Simulation summary

With r2SCAN, we obtain for intermetallic DyZnIn [P6$_{3}$/mmc] a resistivity times mean free path along worst axis of 26.3 ×10⁻¹⁶ Ω m².

With rSCAN, we obtain for cubic diamond (C) (-3% biaxial strain in the (110) plane) a theoretical band gap of 3.80 eV. When unstrained C (diamond, Fd-3m) is measured, the band gap is 5.5 eV (300 K).